DFT results

| Formula | Theory | Remark | Result |
|---|---|---|---|
| cubic GeTe(100) deposited on cubic LaP(100) | r²SCAN+rVV10 | - | work of separation 1.08 J/m²; shortest distance across 2.50 Å; interface dipole 1.24 eV |
| orthorhombic NiSb2(110) deposited on cubic VFeSb(110) | r²SCAN+rVV10 | this method failed a lab check: work of separation | work of separation 2.24 J/m² |
| tetragonal Ta2Se(001) deposited on hexagonal NbN(10-10) | r²SCAN+rVV10 | - | work of separation 0.68 J/m²; shortest distance across 2.95 Å; contact potential -1.84 eV |
| P42/mnm MgH2(110) on F-43m CdTe(110) | r²SCAN+rVV10 | - | work of separation 0.64 J/m²; shortest distance across 1.95 Å; interface dipole -0.26 eV |